Calculated properties

FeVO4 (I-4) | r²SCAN+U | unit-cell volume: 261.0 Å³ | number of atoms in the cell: 12 | volume per atom: 21.75 Å³
Ca2LaInN (No. 123) | PET-MAD-S 1.6 (machine-learned potential) | unit-cell volume: 123.7 Å³ | number of atoms in the cell: 5
HgZn3S4 (No. 160) | DFT-LDA | unit-cell volume (hexagonal axes): 481.8 Å³ | number of atoms in the cell: 24 | volume per atom: 20.07 Å³
MnAu2 (I4/mmm) | HSE06 hybrid DFT | unit-cell volume (Z = 2): 102.9 Å³
K3Nd3US8 (No. 166) | r²SCAN+rVV10 | unit-cell volume (hexagonal axes, 45 atoms): 1307 Å³ | volume per atom: 29.04 Å³
Sn7Si5 (No. 6) | r2SCAN meta-GGA | unit-cell volume: 336.4 Å³ | number of formula units Z: 1
InBiS (No. 12) | r²SCAN+D3(BJ) | unit-cell volume (Z = 4): 361.3 Å³ | volume per atom: 30.11 Å³
CsZn4Sb3 (No. 166) | r2SCAN meta-GGA | unit-cell volume (hexagonal axes, Z = 3): 680.4 Å³
SrCuSbS3 (Pbam) | r2SCAN meta-GGA | unit-cell volume (48 atoms): 1130 Å³ | volume per atom: 23.54 Å³
In5Ga3N4As4 (No. 160) | PET-MAD-S 1.6 (machine-learned potential) | unit-cell volume (hexagonal axes): 939.9 Å³ | number of formula units Z: 3 | volume per atom: 19.58 Å³
ZrTiN2 (No. 123) | PET-MAD-S 1.6 (machine-learned potential) | unit-cell volume: 43.99 Å³ | number of atoms in the cell: 4 | volume per atom: 11.00 Å³
Mn2Ru3 (No. 71) | GGA-PBE (remark: not the ground state) | unit-cell volume: 130.1 Å³ | number of atoms in the cell: 10
Cd4Mg3Se2Te5 (No. 160) | revPBE0 | unit-cell volume (hexagonal axes): 1397 Å³ | number of atoms in the cell: 42
AgNbO3 (R-3) | DFT-LDA | unit-cell volume (hexagonal axes, Z = 6): 380.3 Å³
Ta2Pd4Hg3 (No. 12) | MS-B86bl | unit-cell volume: 304.5 Å³ | number of atoms in the cell: 18
Sr3Ti2O7 (No. 123) | r2SCAN meta-GGA | unit-cell volume (Z = 2): 309.6 Å³ | volume per atom: 12.90 Å³